Task: estimate the DFT-LDA result for WPdSi in Cm.
Answer: unit-cell volume 336.6 Å³, number of atoms in the cell 24 and volume per atom 14.02 Å³